compound	space group	case	theory	remark	result
BaLa2N6	I4/mmm	-	r2SCAN meta-GGA	-	formation energy -0.83 eV per atom
NbSn3S2Se6	P2/m	-	DFT-LDA	-	density of states within about 0.4 eV of the Fermi level 0.286 states/eV per atom
K2SmHoTe4	P2/m	-	r2SCAN+rVV10 shifted to the HSE06 gap	4f levels left out	computed onset above band gap 0.88 eV; onset of direct absorption at 10 per μm 2.86 eV; direct absorption at 589 nm 0.066 per μm; efficiency of an ideal solar cell 0.5 μm thick by direct absorption 7.3 %
amorphous Si58La25Al17 oxynitride with 45% N	-	-	r2SCAN+rVV10	a learned potential made the glass	density 3.996 g/cm³; Young's modulus 118.752 GPa; mean coordination of the cations 4.800; mean bond length 2.048 Å; formation energy -2.333 eV/atom
Na2LaNpO6	P21/c	-	r2SCAN + SOC	-	r2SCAN gap with the coupling 1.01 eV
CuAl	Pm-3m	-	DFT-LDA	-	density of states within about 0.2 eV of the Fermi level 0.308 states/eV per atom; mean Fermi velocity 8.903 10⁵ m/s
In3Al2P4As	R3m	on the lattice of Ga3Al2P4As	HSE06 hybrid DFT	-	computed smallest direct gap 2.565 eV
LaYAg	Cmcm	-	r2SCAN meta-GGA	-	volume 29.5 Å³ per atom
TiTa2C2	Immm	-	r2SCAN+SOC	-	volume 12.7 Å³ per atom
NaLi2Sc3S6	C2/m	-	r2SCAN meta-GGA	-	energy above hull 10 meV/atom; cohesive energy 4.85 eV/atom; density 2.69 g/cm³
C13H22O4	P-1	-	r2SCAN+rVV10	-	mean Bader charge (C) 0.27 e; mean Bader charge (H) 0.05 e; mean Bader charge (O) -1.13 e
In(101) bonded to rock salt-type NaF(110)	-	-	r2SCAN+rVV10 with HSE06 band edges	-	electron barrier 2.91 eV
ordered Mg0.75Cd0.25Te	P-43m	positive charge carriers (holes)	HSE06 + SOC	-	highest power factor over relaxation time (300 K) 7.6 ×10¹⁰ W/(m K² s); highest power factor over relaxation time (600 K) 22 ×10¹⁰ W/(m K² s); highest power factor over relaxation time (900 K) 41 ×10¹⁰ W/(m K² s)
SrPdSn2	R-3m	-	r2SCAN meta-GGA	-	field gradient Vzz (Sr) 1.38 ×10²¹ V/m²; field gradient's asymmetry (Sr) 0.00; quadrupole coupling size (Sr) 10.2 MHz; highest NQR line (Sr) 1.70 MHz; field gradient Vzz (Pd) 3.08 ×10²¹ V/m²; field gradient's asymmetry (Pd) 0.00
O3-NaRhO2	R-3m	Ho on Na's site	r2SCAN with HSE06 band edges	further charges may be stable	emission width at 300 K (hole capture at charge +1) 0.55 eV
CuNbO3	C2/m	-	r2SCAN meta-GGA	has imaginary modes	most imaginary phonon frequency -34 cm-1; highest phonon frequency 942 cm-1; highest longitudinal phonon frequency at gamma 923 cm-1
Pr2SbO5F	P21/c	-	HSE06 hybrid DFT	4f levels left out	computed least direct gap 5.66 eV; computed band gap with spin-orbit coupling 5.59 eV; computed least direct gap with spin-orbit coupling 5.66 eV
I4/mcm Mo5Si3(110) on P3121 GeO2(10-11)	-	-	r2SCAN+rVV10	this method failed a lab check: work of separation	work of separation 1.91 J/m²
SrCuV2O7(1 0 0) slab	Pnma	outermost layer O, subsurface O and V, from the bulk band edges	r2SCAN meta-GGA	-	surface ionization energy 8.55 eV
rock-salt tin telluride	-	-	r2SCAN+rVV10	only rough, in a semimetal	ratio of the second-greatest to the greatest of the three principal plasma energies 1
trigonal La2O3(01-11) contacted by TaB2(10-11)	-	-	r2SCAN+rVV10 with HSE06 band edges	this method failed a lab check: a barrier's change between two metals on one substrate	electron barrier 2.02 eV; hole barrier 3.26 eV
Rh2Cu3	R-3m	+1% biaxial strain in the (0001) plane	r2SCAN meta-GGA	-	lowest optical phonon at the zone centre (negative if imaginary) 71.54 cm⁻¹
MgAl11	P6/mmm	-	r2SCAN meta-GGA	-	states at the Fermi level per eV per atom of its element (Al 3p) 0.29
ruthenium dioxide	P42/mnm	-	MACE-MPA-0 (machine-learned potential)	-	shear modulus (Hill average) 71.18 GPa; Young's modulus (Hill average) 193.3 GPa; elastic constant C11 261.3 GPa; elastic constant C12 187.9 GPa; elastic constant C13 203.8 GPa; elastic constant C33 368.5 GPa
WTi	Cmm2	on the lattice of WMo	DFT (PBEsol)	-	density of states within about 0.2 eV of the Fermi level 1.344 states/eV per atom
K4GeSe4	P-43n	Ge vacancy, site 6c at 0.25 0.5 0	r2SCAN+rVV10 with HSE06 band edges	further charges may be stable	zero phonon line (electron capture at charge +1) 1.93 eV; relaxation energy (electron capture at charge +1) 0.68 eV; mean phonon energy (electron capture at charge +1) 19 meV; lower bound on the Huang Rhys factor (electron capture at charge +1) 36.4; classical barrier to nonradiative capture (electron capture at charge +1) 0.58 eV; emission peak if radiative (electron capture at charge +1) 1.25 eV
Sr2BiPuO6	C2/m	-	r2SCAN+U	-	electrons per atom (filled shells, Bi 6s) 1.8; band centre from the valence band top (filled shells, Bi 6s) -8.29 eV; electrons per atom (filled shells, Bi 6p) 1.3; band centre from the valence band top (filled shells, Bi 6p) -4.17 eV; electrons per atom (filled shells, Pu 6d) 1.6; band centre from the valence band top (filled shells, Pu 6d) -3.53 eV
Na2Pb2InBr7	Imm2	-	r2SCAN+rVV10	-	electron density of states mass 1.0 m_e; effective density of conduction states at 300 K 2.6e+19 per cm³; distance to the next conduction band 0.11 eV; hole mass 0.34 m_e; hole density of states mass 0.82 m_e; effective density of valence states at 300 K 1.9e+19 per cm³
Ag2GeTeO6	R3	CB electrons	r2SCAN + SOC	The undoped crystal's own electrons and holes change the coefficient by 10 μV/K or more up to 10¹⁸ per cm³ at 900 K, and the second set's often at heavier doping and lower temperature too. Those values hang on the gap, and on giving electrons and holes the same relaxation time. r2SCAN usually makes a gap too narrow. HSE06 gives these bands a gap of 1.97 eV	Seebeck coefficient at 600 K (doping 1e+18 per cm³) -420 μV/K; Seebeck coefficient at 600 K (doping 1e+19 per cm³) -229 μV/K; Seebeck coefficient at 600 K (doping 1e+20 per cm³) -79 μV/K
Fe8Co(3 2 1) slab	I4/mmm	-	r2SCAN meta-GGA	-	work function 4.05 eV
K2CoO3	C2/m	-	r2SCAN meta-GGA	-	shear modulus 20 GPa; Young's modulus 51 GPa
ZrNbTe5	P21/m	no spin	r2SCAN+rVV10	-	density 6.79 g/cm³; cohesive energy 4.29 eV/atom; states at Fermi level 0.403 per eV per atom